Compound; Symmetry; Theory; Result
Cs2Sc2PaS6; C2/m; r²SCAN+rVV10; "effective hole mass parallel to a 21 m₀; m_h* along b 32 m₀"
PbAlAtO6; P312; r2SCAN; "ab-plane hole mass 0.98 m₀; c-axis hole mass m_h,c 0.49 m₀"
Pr2Mo4O15; P-1; r2SCAN; "hole effective mass at 4° from [1−10] 7.7 m₀; effective hole mass along a direction tilted 11° from the normal to the a–b plane 27 m₀; hole effective mass at 11° from [110] 30 m₀"
Tl2ScIO8; Cmmm; r2SCAN; "effective hole mass parallel to a 0.43 m₀; c-axis hole mass m_h,c 1.6 m₀"
Na2CuF5; Imm2; r2SCAN; "m_h* along b 13 m₀; c-axis hole mass m_h,c 14 m₀; effective hole mass parallel to a 50 m₀"
Rb2K2PuO6; C2/m; r2SCAN; "effective hole mass along a direction tilted 12° from the normal to the a–b plane 5.8 m₀; m_h* along b 7.4 m₀; hole effective mass at 12 degrees from the crystallographic a direction 18 m₀"
TlCaCrCl6; P-31c; r²SCAN+U+rVV10; "ab-plane hole mass 0.80 m₀; c-axis hole mass m_h,c 0.65 m₀"
C4H3KO4; Pbcm; r²SCAN+rVV10; "c-axis hole mass m_h,c 3.7 m₀; m_h* along b 18 m₀; effective hole mass parallel to a 36 m₀"
LuPoBr; Pmmn; r²SCAN+rVV10; "effective hole mass parallel to a 0.17 m₀; m_h* along b 0.47 m₀; c-axis hole mass m_h,c 8.2 m₀"
La2GeS5; P21/c; r²SCAN+rVV10; "effective hole mass along a direction tilted 7° from the normal to the a–b plane 0.78 m₀; m_h* along b 2.7 m₀; hole effective mass at 7 degrees from the crystallographic a direction 7.3 m₀"
Mg2FeNb2O8; C2/c; r²SCAN+U; "m_h* along b 18 m₀; c-axis hole mass m_h,c 20 m₀"
RuHBr4; C2/c; r²SCAN+rVV10; "hole effective mass perpendicular to the ab plane 2.6 m₀; effective hole mass parallel to a 12 m₀"
Pm5Sm3N8; R-3m; r2SCAN; "ab-plane hole mass 0.44 m₀; c-axis hole mass m_h,c 0.45 m₀"
RbMnOsO6; P312; r2SCAN; ab-plane hole mass 45 m₀
C10H10Cl4N4Zn; C2/c; r²SCAN+rVV10; "hole effective mass at 4 degrees from the crystallographic a direction 16 m₀; m_h* along b 18 m₀"
LiAgPb2F6; R-3; r2SCAN; ab-plane hole mass 16 m₀